Simulation summary

Task: estimate the r²SCAN result for palmierite-type Ba3Nb2O8.
Answer: directionally averaged high-frequency permittivity 3.56

Q: What does r²SCAN give for CaGa2O(BO3)2 (R32)?
A: The directionally averaged high-frequency permittivity is 2.58.

Task: estimate the r²SCAN result for zircon lutetium orthovanadate.
Answer: directionally averaged high-frequency permittivity 4.10, mean static relative permittivity εs 12.3, average polar optical phonon (POP) energy 59 meV and mean energy of the phonon modes ⟨Eph⟩ 48 meV

Q: What does r²SCAN give for copper gallium oxide (Pna21)?
A: The directionally averaged high-frequency permittivity is 5.69.

Task: estimate the r²SCAN result for zirconium triselenide (P21/m).
Answer: directionally averaged high-frequency permittivity 9.30, mean static relative permittivity εs 12.4, average polar optical phonon (POP) energy 27 meV and mean energy of the phonon modes ⟨Eph⟩ 19 meV

Q: What does r²SCAN+rVV10 and r²SCAN give for HgCdTe2 (I-42d)?
A: The directionally averaged high-frequency permittivity is 10.53.